Simulation summary

At the r2SCAN+rVV10 level, Zr4C3N in #166 shows a magnetic moment per formula unit of 0.00 μB.
At the DFT (r2SCAN) level, Sr7ZnAl16Si16O64 in #1 shows a net magnetic moment of 0.00 μB/formula unit.
At the r2SCANh level, BaPdO2 (barium palladium oxide) in #63 shows a net magnetic moment per formula unit of 0.00 μB.
At the r2SCAN+rVV10 level, NaMn(SCN)3·3H2O in #147 shows a magnetic moment of 0.00 μB/formula unit.
At the DFT (r2SCAN) level, Cu3Au3Ga2Al intermetallic in #189 shows a magnetic moment per formula unit of 0.00 μB.
According to DFT (r2SCAN), Ti6RuPb2 in P-62m has a net moment of 0.00 μB per formula unit.
According to hybrid DFT (HSE06), Ba2PtO2 in I4/mmm has a total spin moment of 0.00 μB per formula unit.
According to DFT (LDA), Ca2IrNi intermetallic in #160 has a total spin moment of 0.00 μB per formula unit.